Computed values

DFT (r2SCAN) gives Pd6La2Sb (Fm-3m) a magnetic moment of 0.00 μB per formula unit.
DFT (r2SCAN) predicts that NiLa2 (Pnma) has a magnetic moment of 0.00 μB per formula unit.
r²SCAN+U gives Cr3P2O8 (P21/c) a magnetic moment of 0.00 μB per formula unit.
r²SCAN+U+rVV10 gives VCsBr3 (P63/mmc) a magnetic moment of 0.00 μB per formula unit.
DFT-PBEsol gives Pd4PtFe5 (P4/mmm) (remark: another spin order may be lower) a magnetic moment of 16.26 μB per formula unit.
DFT (LDA) predicts that PtMn3 (P4mm) (remark: not the ground state) has a magnetic moment of 0.00 μB per formula unit.
DFT (r2SCAN) predicts that InMg3Ca4 (R-3m) has a magnetic moment of 0.00 μB per formula unit.
DFT-PBE gives Re2Ta2S7Se (P3m1) a magnetic moment of 0.00 μB per formula unit.